Calculated properties

| Formula | Space group | Method | Cell volume (Z = 1) [Å³] |
|---|---|---|---|
| L12 ZrPt3 | Pm-3m, No. 221 | r²SCAN | 65.06 |